When Cu₂Sb₂S₅ (space group C2/m) is calculated with PBEsol+DMFT, the Sommerfeld coefficient γ is 11.988 mJ/(mol K²).
When non-crystalline GePSeS (atomic ratio Ge:P:Se:S = 36:7:51:6) is calculated with r2SCAN+rVV10 (remark: a learned potential made the glass), the vibrational contribution to the entropy at 300 K is 4.55 k_B per atom and the zero-point energy (ZPE) is 30.8 meV/atom.
When Ni₂Ge₃O₈ (space group C2/m) is calculated with r2SCAN+U, the phonon entropy S_ph(50 K) is 8 J/(mol K), the phonon entropy S_ph(100 K) is 38 J/(mol K), the phonon entropy S_ph(200 K) is 120 J/(mol K), the phonon entropy S_ph(298 K) is 202 J/(mol K), the phonon entropy S_ph(600 K) is 389 J/(mol K) and the phonon entropy S_ph(1000 K) is 545 J/(mol K).
When Gd3CuSnS7 (space group P63) is calculated with r²SCAN, the phonon entropy S_ph(50 K) is 50 J/(mol K), the phonon entropy S_ph(100 K) is 139 J/(mol K), the phonon entropy S_ph(200 K) is 289 J/(mol K), the phonon entropy S_ph(298 K) is 394 J/(mol K), the phonon entropy S_ph(600 K) is 594 J/(mol K) and the phonon entropy S_ph(1000 K) is 745 J/(mol K).
When Sr₂RhPt₃Ge₄ (strontium rhodium platinum germanide) (space group P4̄m2) is calculated with r²SCAN, the energy above the convex hull is 13 meV/atom, the cohesive energy per atom is 5.00 eV atom⁻¹, the density of states at the Fermi energy is 0.45 per eV per atom, the Sommerfeld parameter γ from the bare DOS at E_F is 10.6 mJ/(mol K²), the mass per unit volume is 9.90 g/cm³ and the spin-orbit-corrected formation energy per atom is -0.830 eV atom⁻¹.
We ran r²SCAN on BaSr₈In₂ intermetallic (space group C2/m) and found that its energy above the convex hull is 54 meV/atom, its cohesive energy per atom is 2.13 eV atom⁻¹, its density of states at the Fermi energy is 0.71 per eV per atom, its Sommerfeld parameter γ from the bare DOS at E_F is 18.4 mJ/(mol K²) and its mass per unit volume is 3.32 g/cm³.
We ran r²SCAN on Cu₂Al₆O₅(BO₃)₄ (space group Cm) and found that its phonon entropy S_ph(50 K) is 17 J/(mol K), its phonon entropy S_ph(100 K) is 67 J/(mol K), its phonon entropy S_ph(200 K) is 212 J/(mol K), its phonon entropy S_ph(298 K) is 360 J/(mol K), its phonon entropy S_ph(600 K) is 731 J/(mol K) and its phonon entropy S_ph(1000 K) is 1061 J/(mol K).
We ran PBEsol+DMFT on dititanium oxide (Ti2O) (space group Pnnm) and found that its Sommerfeld coefficient γ is 3.528 mJ/(mol K²).
We ran r²SCAN on Y₂CoP (yttrium cobalt phosphide) (space group Amm2) and found that its energy above the convex hull is 77 meV/atom, its cohesive energy per atom is 5.01 eV atom⁻¹, its density of states at the Fermi energy is 0.50 per eV per atom, its Sommerfeld parameter γ from the bare DOS at E_F is 4.76 mJ/(mol K²) and its mass per unit volume is 5.41 g/cm³.
We ran r²SCAN on SrPd₃P₂ (strontium palladium phosphide) (space group C2/m) and found that its energy above the convex hull is 32 meV/atom, its cohesive energy per atom is 4.30 eV atom⁻¹, its density of states at the Fermi energy is 0.43 per eV per atom, its Sommerfeld parameter γ from the bare DOS at E_F is 6.12 mJ/(mol K²) and its mass per unit volume is 7.44 g/cm³.
In experiments on HfGeO4 (I41/a), the bulk modulus is 242 GPa. When scheelite-type hafnium germanate (HfGeO4) is calculated with first-order quasi-harmonic phonons in HSE06 (with r2SCAN's k-mesh correction), the Reuss bulk modulus B_R at 300 K (HSE06) is 226.9 GPa, the mean α_L (HSE06, 300–1000 K) is 6.0 ×10⁻⁶ K⁻¹, the HSE06 direction-averaged linear CTE at 300 K is 4.7 ×10⁻⁶ K⁻¹, the thermodynamic Grüneisen parameter at 300 K calculated with the HSE06 hybrid functional is 1.13, the HSE06 isobaric heat capacity at 300 K is 107.4 J/(mol K) and the HSE06-calculated thermal pressure slope α_V·K_T at 300 K is 3.23 MPa/K.
We ran r²SCAN on LaRh₂Si₂ (lanthanum rhodium silicide) (space group I4/mmm) and found that its heat capacity at 50 K and constant volume is 26.5 J/(mol K), its heat capacity at 100 K and constant volume is 65.0 J/(mol K), its heat capacity at 200 K and constant volume is 101.0 J/(mol K), its heat capacity at 298 K and constant volume is 113.0 J/(mol K), its heat capacity at 600 K and constant volume is 121.5 J/(mol K) and its heat capacity at 1000 K and constant volume is 123.5 J/(mol K).